First-principles data

r2SCAN+rVV10 gives CdTl$_2$SiTe$_4$ (I$\bar{4}$2m) a main component V$_{zz}$ of the EFG tensor at Tl of -8.12 ×10²¹ V/m², an asymmetry parameter of the electric field gradient at Tl of 0.19, a main component V$_{zz}$ of the EFG tensor at Cd of -3.70 ×10²¹ V/m², an asymmetry parameter of the electric field gradient at Cd of 0.00, a main component V$_{zz}$ of the EFG tensor at Si of 0.079 ×10²¹ V/m² and an asymmetry parameter of the electric field gradient at Si of 0.00.
r2SCAN predicts that Au$_4$LaCa$_2$Ba (R$\bar{3}$m) has a main component V$_{zz}$ of the EFG tensor at Ba of -2.99 ×10²¹ V/m², an asymmetry parameter of the electric field gradient at Ba of 0.00, a Ba NQCC (absolute value) of 17.1 MHz, a Ba NQR frequency ν$_{NQR}$ (highest line) of 8.54 MHz, a main component V$_{zz}$ of the EFG tensor at Ca of 2.79 ×10²¹ V/m² and an asymmetry parameter of the electric field gradient at Ca of 0.00.
r2SCAN+rVV10 gives NpU$_3$Tl$_3$S$_8$ (R$\bar{3}$m) a main component V$_{zz}$ of the EFG tensor at Tl of -5.35 ×10²¹ V/m² and an asymmetry parameter of the electric field gradient at Tl of 0.27.
r2SCAN+U gives NiNaCs$_2$F$_6$ (C2/m) a main component V$_{zz}$ of the EFG tensor at Na of 0.64 ×10²¹ V/m², an asymmetry parameter of the electric field gradient at Na of 0.21, a Na NQCC (absolute value) of 1.60 MHz and a Na NQR frequency ν$_{NQR}$ (highest line) of 0.805 MHz.
r2SCAN+rVV10 gives PaLi$_2$Rb$_2$S$_4$ (C2/m) a main component V$_{zz}$ of the EFG tensor at Rb of -2.40 ×10²¹ V/m², an asymmetry parameter of the electric field gradient at Rb of 0.08, a Rb NQCC (absolute value) of 7.75 MHz, a Rb NQR frequency ν$_{NQR}$ (highest line) of 3.88 MHz, a main component V$_{zz}$ of the EFG tensor at Li of -0.048 ×10²¹ V/m² and an asymmetry parameter of the electric field gradient at Li of 0.88.
r2SCAN predicts that NaAcC$_2$N$_4$ (I422) has a main component V$_{zz}$ of the EFG tensor at Na of 0.73 ×10²¹ V/m², an asymmetry parameter of the electric field gradient at Na of 0.00, a Na NQCC (absolute value) of 1.85 MHz, a Na NQR frequency ν$_{NQR}$ (highest line) of 0.923 MHz, a main component V$_{zz}$ of the EFG tensor at Ac of 2.20 ×10²¹ V/m² and an asymmetry parameter of the electric field gradient at Ac of 0.00.
r2SCAN gives ZnAu$_3$La$_2$Ge$_4$ (P$\bar{4}$m2) a main component V$_{zz}$ of the EFG tensor at La of 4.80 ×10²¹ V/m², an asymmetry parameter of the electric field gradient at La of 0.25, a La NQCC (absolute value) of 23.9 MHz, a La NQR frequency ν$_{NQR}$ (highest line) of 5.09 MHz, a main component V$_{zz}$ of the EFG tensor at Zn of -3.69 ×10²¹ V/m² and an asymmetry parameter of the electric field gradient at Zn of 0.00.
r2SCAN+rVV10 gives SrRbSb (Pnma) a main component V$_{zz}$ of the EFG tensor at Rb of 2.40 ×10²¹ V/m², an asymmetry parameter of the electric field gradient at Rb of 0.76, a Rb NQCC (absolute value) of 7.74 MHz, a Rb NQR frequency ν$_{NQR}$ (highest line) of 4.22 MHz, a main component V$_{zz}$ of the EFG tensor at Sr of 2.32 ×10²¹ V/m² and an asymmetry parameter of the electric field gradient at Sr of 0.38.
r2SCAN gives Au$_2$PdLiO$_4$ (C2/m) a main component V$_{zz}$ of the EFG tensor at Li of 0.06 ×10²¹ V/m², an asymmetry parameter of the electric field gradient at Li of 0.02, a Li NQCC (absolute value) of 0.058 MHz and a Li NQR frequency ν$_{NQR}$ (highest line) of 0.029 MHz.
r2SCAN predicts that EuGaTeO6 (P312) has a main component V$_{zz}$ of the EFG tensor at Ga of 1.80 ×10²¹ V/m², an asymmetry parameter of the electric field gradient at Ga of 0.03, a Ga NQCC (absolute value) of 7.46 MHz, a Ga NQR frequency ν$_{NQR}$ (highest line) of 3.73 MHz, a main component V$_{zz}$ of the EFG tensor at Te of 2.24 ×10²¹ V/m² and an asymmetry parameter of the electric field gradient at Te of 0.18.
r2SCAN+rVV10 predicts that SnIn$_3$K$_3$S$_8$ (R$\bar{3}$m) has a main component V$_{zz}$ of the EFG tensor at K of -2.39 ×10²¹ V/m², an asymmetry parameter of the electric field gradient at K of 0.48, a K NQCC (absolute value) of 3.48 MHz, a K NQR frequency ν$_{NQR}$ (highest line) of 1.80 MHz, a main component V$_{zz}$ of the EFG tensor at In of 1.92 ×10²¹ V/m² and an asymmetry parameter of the electric field gradient at In of 0.48.
r2SCAN predicts that RhNi$_2$W (I$\bar{4}$m2) has a main component V$_{zz}$ of the EFG tensor at W of -4.13 ×10²¹ V/m², an asymmetry parameter of the electric field gradient at W of 0.00, a main component V$_{zz}$ of the EFG tensor at Rh of -1.25 ×10²¹ V/m² and an asymmetry parameter of the electric field gradient at Rh of 0.00.
r2SCAN+rVV10 gives In$_3$LiK$_2$I$_6$ (C2/m) a main component V$_{zz}$ of the EFG tensor at K of 0.36 ×10²¹ V/m², an asymmetry parameter of the electric field gradient at K of 0.94, a K NQCC (absolute value) of 0.520 MHz, a K NQR frequency ν$_{NQR}$ (highest line) of 0.296 MHz, a main component V$_{zz}$ of the EFG tensor at Li of 0.058 ×10²¹ V/m² and an asymmetry parameter of the electric field gradient at Li of 0.13.
r2SCAN gives K14ZnGe16 (Pmn2_1, orthorhombic) a main component V$_{zz}$ of the EFG tensor at Zn of -8.46 ×10²¹ V/m², an asymmetry parameter of the electric field gradient at Zn of 0.32, a Zn NQCC (absolute value) of 25.0 MHz and a Zn NQR frequency ν$_{NQR}$ (highest line) of 7.34 MHz.
r2SCAN predicts that CoMg$_2$BaH$_8$ (P$\bar{3}$m1) has a main component V$_{zz}$ of the EFG tensor at Ba of 0.44 ×10²¹ V/m², an asymmetry parameter of the electric field gradient at Ba of 0.00, a Ba NQCC (absolute value) of 2.53 MHz, a Ba NQR frequency ν$_{NQR}$ (highest line) of 1.27 MHz, a main component V$_{zz}$ of the EFG tensor at Mg of -1.01 ×10²¹ V/m² and an asymmetry parameter of the electric field gradient at Mg of 0.00.
r2SCAN+rVV10 predicts that ordered CdSe$_{0.5}$S$_{0.5}$ (P3m1) has a main component V$_{zz}$ of the EFG tensor at Se of 2.63 ×10²¹ V/m², an asymmetry parameter of the electric field gradient at Se of 0.00, a main component V$_{zz}$ of the EFG tensor at S of -0.90 ×10²¹ V/m², an asymmetry parameter of the electric field gradient at S of 0.00, a S NQCC (absolute value) of 1.51 MHz and a S NQR frequency ν$_{NQR}$ (highest line) of 0.757 MHz.
r2SCAN gives GaRh$_2$CaSi (I4mm) a main component V$_{zz}$ of the EFG tensor at Ga of 0.35 ×10²¹ V/m², an asymmetry parameter of the electric field gradient at Ga of 0.00, a Ga NQCC (absolute value) of 1.45 MHz, a Ga NQR frequency ν$_{NQR}$ (highest line) of 0.724 MHz, a main component V$_{zz}$ of the EFG tensor at Si of 2.01 ×10²¹ V/m² and an asymmetry parameter of the electric field gradient at Si of 0.00.
r2SCAN+U+rVV10 predicts that Cr$_2$KCs$_2$Br$_7$ (I4/mmm) has a main component V$_{zz}$ of the EFG tensor at Cs of -0.02 ×10²¹ V/m², a main component V$_{zz}$ of the EFG tensor at K of 0.03 ×10²¹ V/m², a main component V$_{zz}$ of the EFG tensor at Cr of -0.81 ×10²¹ V/m², an asymmetry parameter of the electric field gradient at Cr of 0.00, a Cr NQCC (absolute value) of 2.94 MHz and a Cr NQR frequency ν$_{NQR}$ (highest line) of 1.47 MHz.
r2SCAN gives Mg2RhPt3Si4 (P-4m2) a main component V$_{zz}$ of the EFG tensor at Mg of 0.51 ×10²¹ V/m², an asymmetry parameter of the electric field gradient at Mg of 0.09, a Mg NQCC (absolute value) of 2.45 MHz, a Mg NQR frequency ν$_{NQR}$ (highest line) of 0.735 MHz and an asymmetry parameter of the electric field gradient at Rh of 0.00.
r2SCAN gives AgIrMg$_3$ (Cmcm) a main component V$_{zz}$ of the EFG tensor at Ag of -0.35 ×10²¹ V/m².
r2SCAN+rVV10 predicts that C2H6AlCl3Se (Pbcm) has a main component V$_{zz}$ of the EFG tensor at Se of -36.6 ×10²¹ V/m² and an asymmetry parameter of the electric field gradient at Se of 0.59.
r2SCAN+rVV10 predicts that Sn$_2$AsTe (R$\bar{3}$m) has a main component V$_{zz}$ of the EFG tensor at Te of 8.82 ×10²¹ V/m² and an asymmetry parameter of the electric field gradient at Te of 0.00.
r2SCAN+rVV10 predicts that FrUZrTe5 (Pmma) has a main component V$_{zz}$ of the EFG tensor at Fr of 2.01 ×10²¹ V/m², an asymmetry parameter of the electric field gradient at Fr of 0.57, a main component V$_{zz}$ of the EFG tensor at Zr of -5.80 ×10²¹ V/m², an asymmetry parameter of the electric field gradient at Zr of 0.14, a Zr NQCC (absolute value) of 24.7 MHz and a Zr NQR frequency ν$_{NQR}$ (highest line) of 7.37 MHz.
r2SCAN predicts that trilithium niobate (C2/m) has a main component V$_{zz}$ of the EFG tensor at Nb of -18.1 ×10²¹ V/m², an asymmetry parameter of the electric field gradient at Nb of 0.39, a Nb NQCC (absolute value) of 140 MHz and a Nb NQR frequency ν$_{NQR}$ (highest line) of 23.0 MHz.
r2SCAN+rVV10 predicts that C$_{17}$H$_{13}$NO$_5$ (P$\bar{1}$) has a main component V$_{zz}$ of the EFG tensor at N of -7.13 ×10²¹ V/m², an asymmetry parameter of the electric field gradient at N of 0.26, a N NQCC (absolute value) of 3.52 MHz and a N NQR frequency ν$_{NQR}$ (highest line) of 2.87 MHz.
r2SCAN predicts that V2Co3Ga3 (Immm) has a main component V$_{zz}$ of the EFG tensor at V of -3.46 ×10²¹ V/m², an asymmetry parameter of the electric field gradient at V of 0.76, a V NQCC (absolute value) of 4.35 MHz and a V NQR frequency ν$_{NQR}$ (highest line) of 0.876 MHz.
r2SCAN predicts that Y$_2$TlK$_3$O$_6$ (C2/m) has a main component V$_{zz}$ of the EFG tensor at Tl of 11.0 ×10²¹ V/m², an asymmetry parameter of the electric field gradient at Tl of 0.04, a main component V$_{zz}$ of the EFG tensor at Y of 6.77 ×10²¹ V/m² and an asymmetry parameter of the electric field gradient at Y of 0.00.
r2SCAN gives IrNi$_6$Mo$_2$ (Fmmm) a main component V$_{zz}$ of the EFG tensor at Mo of 2.90 ×10²¹ V/m², a Mo NQCC (absolute value) of 1.54 MHz and a Mo NQR frequency ν$_{NQR}$ (highest line) of 0.460 MHz.
r2SCAN predicts that YCo2Zn5 (Immm) has a main component V$_{zz}$ of the EFG tensor at Y of 9.95 ×10²¹ V/m², an asymmetry parameter of the electric field gradient at Y of 0.41, a main component V$_{zz}$ of the EFG tensor at Co of -2.85 ×10²¹ V/m², an asymmetry parameter of the electric field gradient at Co of 0.81, a Co NQCC (absolute value) of 29.0 MHz and a Co NQR frequency ν$_{NQR}$ (highest line) of 5.77 MHz.
r2SCAN gives Ir$_3$Y$_4$Ge (Pmm2) a main component V$_{zz}$ of the EFG tensor at Ge of -1.55 ×10²¹ V/m², a Ge NQCC (absolute value) of 7.33 MHz and a Ge NQR frequency ν$_{NQR}$ (highest line) of 1.22 MHz.
r2SCAN+rVV10 predicts that CsPaPt2Sb2 (P-3m1) has a main component V$_{zz}$ of the EFG tensor at Cs of -9.24 ×10²¹ V/m², an asymmetry parameter of the electric field gradient at Cs of 0.00, a Cs NQCC (absolute value) of 0.767 MHz, a Cs NQR frequency ν$_{NQR}$ (highest line) of 0.164 MHz, a main component V$_{zz}$ of the EFG tensor at Sb of -11.5 ×10²¹ V/m² and an asymmetry parameter of the electric field gradient at Sb of 0.00.
r2SCAN gives PuLaLi$_2$O$_2$Se$_2$ (P4mm) a main component V$_{zz}$ of the EFG tensor at Li of 0.033 ×10²¹ V/m², an asymmetry parameter of the electric field gradient at Li of 0.76, a Li NQCC (absolute value) of 0.032 MHz, a Li NQR frequency ν$_{NQR}$ (highest line) of 0.018 MHz, a main component V$_{zz}$ of the EFG tensor at La of 8.45 ×10²¹ V/m² and an asymmetry parameter of the electric field gradient at La of 0.20.